First-principles data

tetragonal sodium aluminum carbide (NaAlC) in P4/nmm was studied in DFT-r2SCAN, where its unit cell volume (Z = 2) equals 79.32 Å³ and its volume per atom equals 13.22 Å³.
Within r²SCAN0, orthorhombic cesium yttrium zinc selenide (CsYZnSe3) in Cmcm is found to have a unit cell volume (24 atoms) of 731.0 Å³ and a volume per atom of 30.46 Å³.
Within DFT-r2SCAN, trigonal Mg3S2Se in P3m1 is found to have a unit cell volume of 286.2 Å³ and a number of formula units Z of 2.
Within DFT-r2SCAN, Y6ScMg5 in Immm is found to have a unit cell volume (Z = 2) of 673.0 Å³.
wurtzite ZnTe in P63mc was studied in DFT-r2SCAN, where its unit cell volume (4 atoms) equals 113.4 Å³.
LaRu2In2B in P4/mmm was studied in optB88-vdW, where its unit cell volume equals 114.9 Å³ and its number of atoms in the cell equals 6.
orthorhombic lutetium aluminum oxide (LuAl3O6) in Pna21 was studied in DFT-r2SCAN, where its unit cell volume equals 403.6 Å³, its number of atoms in the cell equals 40 and its volume per atom equals 10.09 Å³.
orthorhombic gadolinium scandium oxide (GdScO3) in Pnma was studied in rigid-ion Morse (force field), where its unit cell volume (20 atoms) equals 254.0 Å³ and its volume per atom equals 12.70 Å³.